Computed values

RbScTe<sub>2</sub> (R-3m); r²SCAN+D3(BJ)-ATM; conventional cell volume (hexagonal axes): 404.2 Å³; number of atoms in the cell: 12; volume per atom: 33.68 Å³
Mg<sub>2</sub>Ir<sub>5</sub>GaB<sub>2</sub> (P4/mbm); r²SCAN; volume of the unit cell: 258.4 Å³; number of formula units Z: 2
Li<sub>2</sub>BaPb (Pmmn); r²SCAN+rVV10; unit-cell volume (Z = 2): 229.4 Å³
GeSbTe3 (R-3); rVV10; unit-cell volume (hexagonal axes): 1011 Å³; number of atoms in the cell: 30
BaSrZr<sub>2</sub>O<sub>6</sub> (Cmcm); GGA-PBE; volume of the conventional unit cell (40 atoms): 586.3 Å³
B2 LaIn; HSE; unit-cell volume (2 atoms): 61.73 Å³
Rb<sub>2</sub>As<sub>3</sub> (Fmmm); GGA-PBE; cell volume V: 1489 Å³; number of atoms in the cell: 40
Ga(OH)F2 (C2/c); r²SCAN; volume of the conventional unit cell (Z = 4): 183.0 Å³; volume per atom: 9.150 Å³
Ag4PdNiSn2 (Pm); SevenNet-0 (machine-learned potential); cell volume V: 141.3 Å³; number of atoms in the cell: 8
Zn6SnSSe6 (R3m); r²SCAN+rVV10; volume of the unit cell (hexagonal axes): 1015 Å³; number of atoms in the cell: 42
Cu<sub>2</sub>CdZnO<sub>4</sub> (Cm); PET-OMat-S (machine-learned potential); unit cell volume (16 atoms): 209.2 Å³; volume per atom: 13.07 Å³
Rh<sub>3</sub>PtZn<sub>3</sub>Ge (R3m); r²SCAN; volume of the conventional unit cell (hexagonal axes, 24 atoms): 325.0 Å³
Cr<sub>2</sub>Mn (P-3m1); GGA-PBEsol; conventional cell volume (Z = 1): 32.65 Å³
H₆MnNa₄ (Im-3m, cubic); r²SCAN; unit cell volume: 296.6 Å³; number of formula units Z: 2; volume per atom: 13.48 Å³
CaAl2B2O7 (R32); N12; cell volume V (hexagonal axes, Z = 3): 462.7 Å³; volume per atom: 12.85 Å³
Eu2CuAl4Ge2 (I4/mmm); r²SCAN; unit cell volume (18 atoms): 358.4 Å³
fluorite-type BiO<sub>2</sub>; GGA-PBEsol; unit cell volume: 160.9 Å³; number of atoms in the cell: 12; volume per atom: 13.41 Å³
Na<sub>2</sub>TiF<sub>6</sub> (P-31m); HSE; unit cell volume: 117.6 Å³; number of atoms in the cell: 9; volume per atom: 13.07 Å³
rock-salt PbS; optB88-vdW; unit-cell volume (Z = 4): 224.4 Å³
PdAu<sub>2</sub>AgCu<sub>2</sub>Sn<sub>2</sub> (Pm); PET-OMAD-S (machine-learned potential); unit cell volume: 131.9 Å³; number of formula units Z: 1
La<sub>6</sub>IrAu<sub>2</sub> (P2<sub>1</sub>/c); r²SCAN; volume of the unit cell (Z = 2): 588.8 Å³
GaAl<sub>4</sub>P<sub>5</sub> (I-4m2); GGA-PBE; unit-cell volume: 417.3 Å³; number of atoms in the cell: 20
Ni<sub>4</sub>Al (Imma); PET-OMat-S (machine-learned potential); unit-cell volume: 225.8 Å³; number of formula units Z: 4
Ru<sub>2</sub>CuAl<sub>3</sub> (Cmmm); r²SCAN; unit cell volume: 157.3 Å³; number of atoms in the cell: 12; volume per atom: 13.11 Å³
CrAs (P6<sub>3</sub>/mmc); GGA-PBE; unit cell volume: 64.88 Å³; number of formula units Z: 2
CrFe<sub>2</sub>AlB<sub>4</sub> (Pmmm); r²SCAN; conventional cell volume: 68.24 Å³; number of formula units Z: 1; volume per atom: 8.530 Å³
PtAuPb<sub>2</sub> (P-3m1); r²SCAN; cell volume V (4 atoms): 96.20 Å³
La<sub>3</sub>LuO<sub>6</sub> (R-3); SevenNet-0 (machine-learned potential); cell volume (hexagonal axes, 60 atoms): 1036 Å³
MgZn2S3 (R3m); GGA-PBEsol; volume of the unit cell (hexagonal axes, Z = 3): 365.4 Å³; volume per atom: 20.30 Å³
Li<sub>8</sub>ScO<sub>6</sub> (R-3); r²SCAN; volume of the unit cell (hexagonal axes, Z = 3): 391.5 Å³
CsMn<sub>4</sub>AsS<sub>3</sub> (Cmcm); HSE; volume of the conventional unit cell: 1082 Å³; number of formula units Z: 4
TaNbC<sub>2</sub> (P-6m2); LDA; unit-cell volume: 44.53 Å³; number of formula units Z: 1